amorphous Si–N–O (40 at.% Si, 40 at.% N and 20 at.% O), As_Si defect by DFT-HSE06 (remark: this method missed its lab check in oxides; a learned potential made the glass) → standard deviation over sites of the vertical level above valence band (charge +1 to 0) 0.43 eV, standard deviation over sites of the vertical level above valence band (charge 0 to +1) 0.41 eV, standard deviation over sites of the vertical level above valence band (charge 0 to -1) 0.41 eV
amorphous Al–O (40 at.% Al and 60 at.% O), Pd_Al defect by DFT-HSE06 (remark: this method missed its lab check; a learned potential made the glass; often inside a band) → standard deviation over sites of the vertical level above valence band (charge -1 to -2) 0.72 eV, standard deviation over sites of the vertical level above valence band (charge -2 to -3) 0.63 eV
amorphous Zr–Si–O (16.7 at.% Zr, 16.7 at.% Si and 66.7 at.% O), Ge_Si defect by DFT-HSE06 (remark: this method missed its lab check; a learned potential made the glass) → standard deviation over sites of the vertical level above valence band (charge -1 to 0) 0.63 eV, standard deviation over sites of the vertical level above valence band (charge -2 to -1) 0.46 eV
amorphous Zr–Al–O (18.2 at.% Zr, 18.2 at.% Al and 63.6 at.% O), Cl_i defect by DFT-HSE06 (remark: this method missed its lab check; a learned potential made the glass; only 2 of 6 sites gave a value) → standard deviation over sites of the vertical level above valence band (charge +1 to 0) 0.16 eV
amorphous Hf–Si–O (16.7 at.% Hf, 16.7 at.% Si and 66.7 at.% O), Ti_Si defect by DFT-HSE06 (remark: this method missed its lab check; a learned potential made the glass; only 3 of 6 sites gave a value) → standard deviation over sites of the vertical level above valence band (charge +1 to 0) 0.32 eV
amorphous Al–Si–O (25 at.% Al, 12.5 at.% Si and 62.5 at.% O), P_Si defect by DFT-HSE06 (remark: this method missed its lab check; a learned potential made the glass; HSE06 spreads holes too much in silica) → standard deviation over sites of the vertical level above valence band (charge 0 to +1) 0.66 eV, standard deviation over sites of the vertical level above valence band (charge -1 to 0) 0.58 eV
amorphous HfAl2O5, Mo on Al's site by DFT-HSE06 (remark: this method missed its lab check; a learned potential made the glass) → standard deviation over sites of the vertical level above valence band (charge -1 to 0) 0.27 eV
amorphous Y–O (40 at.% Y and 60 at.% O), V_O defect by DFT-HSE06 (remark: this method missed its lab check; a learned potential made the glass; only 3 of 6 sites gave a value) → standard deviation over sites of the vertical level above valence band (charge +2 to +1) 0.12 eV, standard deviation over sites of the vertical level above valence band (charge -2 to -1) 0.31 eV
amorphous Ti–O (33.3 at.% Ti and 66.7 at.% O), Fe_Ti defect by DFT-HSE06 (remark: this method missed its lab check; a learned potential made the glass) → standard deviation over sites of the vertical level above valence band (charge 0 to -1) 0.24 eV, standard deviation over sites of the vertical level above valence band (charge -1 to 0) 0.06 eV, standard deviation over sites of the vertical level above valence band (charge -1 to -2) 0.07 eV, standard deviation over sites of the vertical level above valence band (charge -2 to -1) 0.17 eV
amorphous Si3N4, Tl on Si's site by DFT-HSE06 (remark: this method missed its lab check in oxides; a learned potential made the glass; only 3 of 6 sites gave a value; often inside a band) → standard deviation over sites of the vertical level above valence band (charge -1 to -2) 0.36 eV
amorphous Sn–O (33.3 at.% Sn and 66.7 at.% O), Ti_Sn defect by DFT-HSE06 (remark: this method missed its lab check; a learned potential made the glass) → standard deviation over sites of the vertical level above valence band (charge +1 to 0) 0.43 eV
amorphous Si–O (33.3 at.% Si and 66.7 at.% O), Te_Si defect by DFT-HSE06 (remark: this method missed its lab check; a learned potential made the glass; HSE06 spreads holes too much in silica) → standard deviation over sites of the vertical level above valence band (charge +2 to +1) 1.15 eV, standard deviation over sites of the vertical level above valence band (charge +1 to 0) 0.30 eV, standard deviation over sites of the vertical level above valence band (charge 0 to +1) 0.26 eV, standard deviation over sites of the vertical level above valence band (charge -1 to 0) 0.80 eV